{"formula": "CdCo₂Se₄", "sg": "Fd-3m", "xc": "r2SCAN shifted to the HSE06 gap", "direct absorption coefficient at 589 nm [per μm]": 16, "ideal solar cell efficiency for a 0.5 μm thick absorber with direct absorption only [%]": 13.4}
{"formula": "Am₂Sn₂O₇", "sg": "Fd-3m", "xc": "r2SCAN shifted to the HSE06 gap", "direct absorption coefficient at 589 nm [per μm]": 0.00, "ideal solar cell efficiency for a 0.5 μm thick absorber with direct absorption only [%]": 10.1}